Calculated properties

crystal; space group; system; theory; modulus of rigidity (G) [GPa]; Young modulus [GPa]; expt.
BeScSi; P-6m2; -; DFT-r2SCAN; 93; 215; -
MgScB; P63/mmc; without spin polarization; DFT-r2SCAN; 44; 111; -
Li3KTe2; P4/nmm; -; DFT-r2SCAN; 16; 39; -
MgLi4P2; R3m; -; DFT-r2SCAN; 42; 99; -
BeLi4N2; R-3m; -; DFT-r2SCAN; 51; 124; -
aragonite-type barium carbonate; -; -; DFT-r2SCAN; 23; 61; -
Y3Cu4Si4; Immm; -; DFT-PBE; 76; 185; -
SnAg2Mg; Pmmn; -; DFT-PBE; 23; 61; -
U5O13; Pbcm; -; r2SCAN+U; 58; 154; -
BiZr3; I-4; -; DFT-r2SCAN; 44; 115; -
shandite-type In2Ni3S2; -; -; DFT-r2SCAN; 41; 105; -
Ga2Ca; P63/mmc; -; DFT-r2SCAN; 48.2; 112; -
K2SiTe4; P-1; -; r2SCAN+rVV10; 5.8; 15.2; -
cubic double perovskite lead magnesium tungstate; -; -; DFT-r2SCAN; 72; 185; -
OsSc2B2; P4/mbm; -; DFT-r2SCAN; 116; 288; -
Be2Th3Si2C; R-3m; -; DFT-r2SCAN; 90.2; 217; -
scheelite zirconium germanate; -; -; DFT-PBE; 84; 221; -
Sr2Ru3RhSi4; C222; -; DFT-r2SCAN; 68; 161; -
sodium nitrate; P-1; -; DFT-r2SCAN; 5.3; 15; NaNO3 (nitratine, R-3c): shear modulus = 12 GPa (single crystal, 298 K, isotropic average)
UAg2Cl6; P-6; -; r2SCAN+rVV10; 15; 40; -
AlBF6; Fm-3m; -; DFT-PBE; 68; 176; -
MnCoBe4; P63mc; -; DFT-r2SCAN; 145.8; 332; -
BiCaCs; P4/nmm; -; r2SCAN+rVV10; 8.3; 21.6; -
Ni10Na3O20; Pmma; -; r2SCAN+rVV10; 41; 105; -
NaRbCsSb; F-43m; -; r2SCAN+rVV10; 5; 15; -
Pt2La2AsP; P-3m1; -; DFT-r2SCAN; 49; 128; -
Tc3Ti; Fm-3m; -; DFT-r2SCAN; 124; 323; -
RuPo2; P21/m; -; r2SCAN+rVV10; 23; 60; -
MnMg2N3; Cmc21; -; DFT-r2SCAN; 42; 112; -
ScBrCl4; C2/c; -; r2SCAN+rVV10; 6.1; 15.6; -
V2CP MAX phase; -; without spin polarization; DFT-r2SCAN; 164; 400; -
TlSbSe2; P-1; -; r2SCAN+rVV10; 11.2; 29.4; -